First-principles data

At the r2SCAN + spin-orbit coupling level, Cu$_2$MgF$_8$ in P2$_1$/c shows a valence spin splitting of 0.00 meV, a valence spin splitting coefficient α of 0.00 eV Å, a conduction spin splitting of 0.00 meV and a conduction spin splitting coefficient α of 0.00 eV Å.
At the r2SCAN + spin-orbit coupling level, Rb$_3$PaSe$_4$ in Cmmm shows a valence spin splitting of 0.00 meV, a valence spin splitting coefficient α of 0.00 eV Å, a conduction spin splitting of 0.00 meV and a conduction spin splitting coefficient α of 0.00 eV Å.
According to r2SCAN + spin-orbit coupling, AcZn2PN4 in I-42m has a valence spin splitting of 1 meV and a conduction spin splitting of 0.00 meV.
According to r2SCAN + spin-orbit coupling, C18H18AuN6NaO2S6 in P-1 has a valence spin splitting of 0.00 meV, a valence spin splitting coefficient α of 0.00 eV Å, a conduction spin splitting of 0.00 meV and a conduction spin splitting coefficient α of 0.00 eV Å.
According to r2SCAN + spin-orbit coupling, C5H14AsNO4 in P21 has a valence spin splitting of 0.00 meV and a conduction spin splitting of 0.00 meV.
At the r2SCAN + spin-orbit coupling level, C$_7$H$_5$Br$_2$NS in P2$_1$/c shows a valence spin splitting of 0.00 meV, a valence spin splitting coefficient α of 0.00 eV Å, a conduction spin splitting of 0.00 meV and a conduction spin splitting coefficient α of 0.00 eV Å.
According to r2SCAN + spin-orbit coupling, K$_2$NaYF$_6$ in Fm$\bar{3}$m has a valence spin splitting of 0.00 meV, a valence spin splitting coefficient α of 0.00 eV Å, a conduction spin splitting of 0.00 meV and a conduction spin splitting coefficient α of 0.00 eV Å.
According to r2SCAN + spin-orbit coupling, Fr$_3$Rb$_2$IO$_6$ in C2/m has a valence spin splitting of 0.00 meV, a valence spin splitting coefficient α of 0.00 eV Å, a conduction spin splitting of 0.00 meV and a conduction spin splitting coefficient α of 0.00 eV Å.
According to r2SCAN + spin-orbit coupling, RbTl$_2$F$_3$ in Pmc2$_1$ has a valence spin splitting of 1 meV and a conduction spin splitting of 0.00 meV.
According to r2SCAN + spin-orbit coupling, Cs2PtI2Br4 in I4/mmm has a valence spin splitting of 0.00 meV, a valence spin splitting coefficient α of 0.00 eV Å, a conduction spin splitting of 0.00 meV and a conduction spin splitting coefficient α of 0.00 eV Å.
At the r2SCAN + spin-orbit coupling level, AlF3 in P4/nmm shows a valence spin splitting of 0.00 meV, a valence spin splitting coefficient α of 0.00 eV Å, a conduction spin splitting of 0.00 meV and a conduction spin splitting coefficient α of 0.00 eV Å.
According to r2SCAN + spin-orbit coupling, Li2TlGaO4 in I-42m has a valence spin splitting of 0.00 meV, a conduction spin splitting of 0.00 meV and a conduction spin splitting coefficient α of 0.05 eV Å.